DFT results

compound; space group; theory; result
Ba₂Sb; No. 139; r²SCAN; cell volume (12 atoms) 523.4 Å³
CsCl-type GaRu; -; r²SCAN; "cell volume 26.95 Å³; number of formula units Z 1; volume per atom 13.47 Å³"
Pr2Te4O11; C2/c; r²SCAN; cell volume (Z = 4) 1070 Å³
LiAlPI; R3m; LDA; "cell volume (hexagonal axes, 12 atoms) 295.8 Å³; volume per atom 24.65 Å³"
SrMg₃PbN₄; No. 8; MS-PBEl; cell volume (18 atoms) 269.8 Å³
AuInSe₂; No. 115; r²SCAN+rVV10; "cell volume 108.8 Å³; number of atoms in the cell 4; volume per atom 27.20 Å³"
Ta₃V; No. 225; LDA; "cell volume 257.7 Å³; number of atoms in the cell 16"
TlI-type SnS; -; r²SCAN+rVV10; cell volume (8 atoms) 190.9 Å³